Calculated properties

With DFT-PBEsol, we obtain for tetragonal Mo5Ta2 (I4/mmm) a C33 of 429.6 GPa, a C44 of 92.01 GPa, an isotropic Poisson ratio (VRH) of 0.320, a longitudinal sound velocity vl (polycrystalline) of 5.660 km s⁻¹, an aggregate shear-wave velocity VS of 2.914 km s⁻¹ and a θD from elastic constants of 386.1 K.

With DFT-r2SCAN, we obtain for tetragonal PtRuW2 (P4/mmm) a C33 of 545.2 GPa, a C44 of 216.6 GPa, an isotropic Poisson ratio (VRH) of 0.271, a longitudinal sound velocity vl (polycrystalline) of 5.547 km s⁻¹, an aggregate shear-wave velocity VS of 3.107 km s⁻¹ and a θD from elastic constants of 417.5 K.

With DFT-PBEsol, we obtain for hexagonal Rh6MgSiAs3 (P-6m2) a C33 of 257.7 GPa, a C44 of 64.75 GPa and an isotropic Poisson ratio (VRH) of 0.348.

Calculations on rutile (TiO2) with r2SCAN+rVV10 yield a C33 of 522 GPa, a C44 of 129 GPa and a C66 of 242 GPa. In the lab, it shows a C33 of 480 GPa (rutile, 298 K), a C44 of 125 GPa (rutile, single crystal, 293 K) and a C66 of 194 GPa (rutile, single crystal, 293 K).

With r2SCAN0, we obtain for cubic NaClO3 a C33 of 60.5 GPa, a C44 of 13.8 GPa and a C66 of 13.8 GPa. In experiments on it, the C44 is 11.56 GPa (single crystal).

With HSEsol, we obtain for CaYAg2Ge2 (P-3m1) a C33 of 76.50 GPa, a C44 of 38.29 GPa, an isotropic Poisson ratio (VRH) of 0.236, a longitudinal sound velocity vl (polycrystalline) of 4.427 km s⁻¹, an aggregate shear-wave velocity VS of 2.603 km s⁻¹ and a θD from elastic constants of 310.1 K.

Calculations on tetragonal AgTiHf (P4/nmm) with DFT-PBEsol yield a C33 of 156.8 GPa, a C44 of 74.07 GPa, an isotropic Poisson ratio (VRH) of 0.316, a longitudinal sound velocity vl (polycrystalline) of 4.372 km s⁻¹, an aggregate shear-wave velocity VS of 2.266 km s⁻¹ and a θD from elastic constants of 286.9 K.

Calculations on cubic SrCl2 with BEEF-vdW yield a C33 of 64.4 GPa, a C44 of 7.3 GPa and a C66 of 7.3 GPa. When it is measured, the C44 is 9.72 GPa.

With DFT-HSE06, we obtain for hexagonal Rh2B3 (P6_3/mmc) a C33 of 640.8 GPa, a C44 of 130.0 GPa, an isotropic Poisson ratio (VRH) of 0.350, a longitudinal sound velocity vl (polycrystalline) of 7.044 km s⁻¹, an aggregate shear-wave velocity VS of 3.381 km s⁻¹ and a θD from elastic constants of 532.6 K.

With DFT-HSE06, we obtain for NbNi6Sn (P4/mmm) a C33 of 283.7 GPa, a C44 of 96.40 GPa, an isotropic Poisson ratio (VRH) of 0.308, a longitudinal sound velocity vl (polycrystalline) of 5.769 km s⁻¹, an aggregate shear-wave velocity VS of 3.037 km s⁻¹ and a θD from elastic constants of 438.8 K.

With SOGGA, we obtain for CsRb2YI6 (R3) a C33 of 8.53 GPa, a C44 of 3.89 GPa, an isotropic Poisson ratio (VRH) of 0.369, a longitudinal sound velocity vl (polycrystalline) of 1.851 km s⁻¹, an aggregate shear-wave velocity VS of 0.843 km s⁻¹ and a θD from elastic constants of 75.96 K.

With DFT-PBEsol, we obtain for tetragonal AlCoCaSi2 (I-4m2) a C33 of 218.0 GPa, a C44 of 74.40 GPa, an isotropic Poisson ratio (VRH) of 0.250, a longitudinal sound velocity vl (polycrystalline) of 7.106 km s⁻¹, an aggregate shear-wave velocity VS of 4.105 km s⁻¹ and a θD from elastic constants of 539.9 K.